When hexagonal LuAl3C3 (lutetium aluminum carbide) (space group #194) is calculated with r2SCAN+D3, the volume is 12 Å³/atom.

We ran r2SCAN meta-GGA on monoclinic Sr2NbMoO6 (strontium niobium molybdenum oxide) (space group #14) and found that its largest atomic moment is 1.40 μB and its magnetisation is 0.00 T.